First-principles data

formula & symmetry & theory & result \\
\hline
ThGeSb & P4/nmm & DFT-r2SCAN & unit cell volume 163.8 Å³; number of atoms in the cell 6; volume per atom 27.30 Å³ \\
rhombohedral Ni$_3$In$_2$S$_2$ & R$\bar{3}$m & DFT-PBEsol & unit cell volume (hexagonal axes) 328.3 Å³; number of formula units Z 3 \\
rhombohedral AgNi$_3$PdSn & R3m & PET-OMat-S (machine-learned potential) & unit cell volume (hexagonal axes, 18 atoms) 262.3 Å³ \\
C18H10I2N2O4 & P21/c & PET-OMat-S+D3(BJ) (machine-learned potential) & unit cell volume 818.6 Å³; number of atoms in the cell 72; volume per atom 11.37 Å³ \\
NbSeI & F-43m & DFT-PBEsol & unit cell volume (Z = 16) 1217 Å³ \\
ScY2AlN4 & P-42m & DFT-PBE & unit cell volume (8 atoms) 122.4 Å³ \\
In3P2As & Pmn21 & DFT-r2SCAN & unit cell volume (12 atoms) 319.4 Å³ \\
hexagonal La$_3$Pt$_2$CuIn$_3$ & P$\bar{6}$2m & DFT-PBEsol & unit cell volume 206.6 Å³; number of atoms in the cell 9 \\
MgHg2S3 & Cc & DFT-r2SCAN & unit cell volume (24 atoms) 596.4 Å³ \\
monoclinic Cs$_{24}$SrPr$_7$O$_{24}$ & Cm & r²SCAN0 & unit cell volume (112 atoms) 3170 Å³ \\
Na6LiAuS4 & C2/m & DFT-PBE & unit cell volume (24 atoms) 565.4 Å³ \\
orthorhombic CeNiAl$_4$ & Cmcm & DFT-PBE & unit cell volume (Z = 4) 425.8 Å³; volume per atom 17.74 Å³ \\